First-principles data

| Formula | Space group | Theory | Result |
|---|---|---|---|
| CuBS2 | I-42d | PET-OMat-S (machine-learned potential) | volume of the conventional unit cell 227.1 Å³; number of atoms in the cell 16; volume per atom 14.20 Å³ |
| SrCuIO6 | P2/m | DFT (r2SCAN) | volume of the conventional unit cell (18 atoms) 247.9 Å³ |
| trigonal cesium bismuth bromide | - | r2SCAN+rVV10 | volume of the conventional unit cell 528.9 Å³; number of atoms in the cell 14 |
| Ba3Ru2P4 | Fdd2 | DFT (r2SCAN) | volume of the conventional unit cell 1916 Å³; number of atoms in the cell 72 |
| Ti2TcRu | Fm-3m | DFT (r2SCAN) | volume of the conventional unit cell 233.0 Å³; number of atoms in the cell 16 |
| ZrCu2SiGe | Cmcm | MACE-MPA-0 (machine-learned potential) | volume of the conventional unit cell 299.4 Å³; number of formula units Z 4 |
| Ba2Pt2Ag | Cmce | DFT (r2SCAN) | volume of the conventional unit cell 526.6 Å³; number of atoms in the cell 20 |
| Ni3Zn | P4/mmm | DFT (r2SCAN) | volume of the conventional unit cell (Z = 1) 44.25 Å³ |